Co2TeO3Cl2 (P21/m), sheet, 2 layers | r2SCAN meta-GGA | E_vac − E_CBM 5.89 eV